Computed values

BaGeN₂ [#122] was studied in r2SCAN meta-GGA, where its formation energy per atom equals -0.63 eV/atom.

Li₂GeC₃Br₄ [#164] was studied in r²SCAN+rVV10, where its formation energy per atom equals -0.82 eV/atom.

CuCsH₂ [#140] was studied in r2SCAN meta-GGA, where its formation energy per atom equals -0.07 eV/atom.

Within r2SCAN meta-GGA, MnLi₄O₃ [#44] is found to have a formation energy per atom of -1.83 eV/atom.